Computed values

We ran r2SCAN+rVV10 shifted to the HSE06 gap on AcIBrF (R3m) and found that its photon energy hν at the 1 per micron onset of direct absorption is 4.59 eV, its theoretical E_onset − E_g is 0.05 eV, its photon energy hν at the 10 per micron onset of direct absorption is 5.63 eV, its linear absorption coefficient (direct transitions, 589 nm) is 0.00 per μm and its ideal solar conversion efficiency of a 0.5 micron thick PV cell without phonon-assisted absorption is 0.0 %. We ran r2SCAN+rVV10 shifted to the HSE06 gap on TiF₄ (C2/c) and found that its photon energy hν at the 1 per micron onset of direct absorption is 7.34 eV, its theoretical E_onset − E_g is 0.10 eV, its photon energy hν at the 10 per micron onset of direct absorption is 7.40 eV, its linear absorption coefficient (direct transitions, 589 nm) is 0.00 per μm and its ideal solar conversion efficiency of a 0.5 micron thick PV cell without phonon-assisted absorption is 0.0 %. When HgAs2O6 (P-31m) is calculated with r2SCAN shifted to the HSE06 gap, the photon energy hν at the 1 per micron onset of direct absorption is 3.72 eV, the theoretical E_onset − E_g is 1.12 eV, the photon energy hν at the 10 per micron onset of direct absorption is 4.58 eV, the linear absorption coefficient (direct transitions, 589 nm) is 0.00 per μm and the ideal solar conversion efficiency of a 0.5 micron thick PV cell without phonon-assisted absorption is 0.5 %. We ran r2SCAN shifted to the HSE06 gap on Sm₂(CN₂)NCl (Cmmm) (remark: 4f levels left out) and found that its photon energy hν at the 1 per micron onset of direct absorption is 3.48 eV, its theoretical E_onset − E_g is 0.80 eV, its photon energy hν at the 10 per micron onset of direct absorption is 4.47 eV, its linear absorption coefficient (direct transitions, 589 nm) is 0.00 per μm and its ideal solar conversion efficiency of a 0.5 micron thick PV cell without phonon-assisted absorption is 0.9 %. When CaC2 (C2/m) is calculated with r2SCAN shifted to the HSE06 gap, the photon energy hν at the 1 per micron onset of direct absorption is 3.92 eV, the theoretical E_onset − E_g is 1.24 eV, the photon energy hν at the 10 per micron onset of direct absorption is 4.38 eV, the linear absorption coefficient (direct transitions, 589 nm) is 0.00 per μm and the ideal solar conversion efficiency of a 0.5 micron thick PV cell without phonon-assisted absorption is 0.1 %. We ran r2SCAN+rVV10 shifted to the HSE06 gap on Cs₂PtBr₂Cl₂ (Pmm2) and found that its photon energy hν at the 1 per micron onset of direct absorption is 4.68 eV, its theoretical E_onset − E_g is 1.39 eV, its photon energy hν at the 10 per micron onset of direct absorption is 5.18 eV, its linear absorption coefficient (direct transitions, 589 nm) is 0.00 per μm and its ideal solar conversion efficiency of a 0.5 micron thick PV cell without phonon-assisted absorption is 0.1 %. When C₁₀H₁₀Cl₂N₂ (P1̄) is calculated with r2SCAN+rVV10 shifted to the HSE06 gap, the photon energy hν at the 1 per micron onset of direct absorption is 4.58 eV, the theoretical E_onset − E_g is 0.05 eV, the photon energy hν at the 10 per micron onset of direct absorption is 4.61 eV, the linear absorption coefficient (direct transitions, 589 nm) is 0.00 per μm and the ideal solar conversion efficiency of a 0.5 micron thick PV cell without phonon-assisted absorption is 0.0 %. We ran r2SCAN+rVV10 shifted to the HSE06 gap on Na2LiGdBr6 (R3) and found that its photon energy hν at the 1 per micron onset of direct absorption is 5.60 eV, its theoretical E_onset − E_g is 0.30 eV, its photon energy hν at the 10 per micron onset of direct absorption is 6.67 eV, its linear absorption coefficient (direct transitions, 589 nm) is 0.00 per μm and its ideal solar conversion efficiency of a 0.5 micron thick PV cell without phonon-assisted absorption is 0.0 %.